Calculated properties

When SrScPt2Al [I-4m2] is calculated with DFT (r2SCAN), the colour CIELAB (L*) is 72, the colour CIELAB (a*) is -1, the colour CIELAB (b*) is 5 and the colour CIELAB (C*) is 5.
We ran DFT (r2SCAN) on Ir3In7 [Im-3m] and found that its colour CIELAB (L*) is 68, its colour CIELAB (a*) is 4, its colour CIELAB (b*) is -6 and its colour CIELAB (C*) is 7.
We ran r2SCAN+rVV10 on Ag1 Ba2 Bi4 Rh3 [P$\bar{4}$m2, no. 115] and found that its colour CIELAB (L*) is 70, its colour CIELAB (a*) is 5, its colour CIELAB (b*) is 15 and its colour CIELAB (C*) is 15.